Calculated properties

r²SCAN+rVV10 predicts that an orthorhombic RuB2(110)/tetragonal K2MgH4(001) stack (remark: this method failed a lab check: work of separation) has a work of separation of 0.472 J/m2.

r²SCAN+rVV10 predicts that a hexagonal LaBr3(11-20)/cubic BaS(100) stack has a work of separation of 0.194 J/m2, a shortest nearest-neighbor distance across the interface of 3.43 Å and an interface dipole potential step ΔV of 0.131 eV.

r²SCAN+rVV10 predicts that the YTaO4(−111)/Ag(001) interface (remark: this method failed a lab check: a work of adhesion's change between two substrates) has a work of separation of 0.61 J/m2, a work of adhesion (capped at twice the metal surface energy) of 0.61 J/m2 and a θ_c of 122 degrees.

r²SCAN+rVV10 gives a body-centered cubic Mo(100)/tetragonal Pd4S(001) stack a work of separation of 4.88 J/m2, a shortest nearest-neighbor distance across the interface of 2.60 Å and a Φ(Mo) − Φ(Pd4S) of -0.863 eV.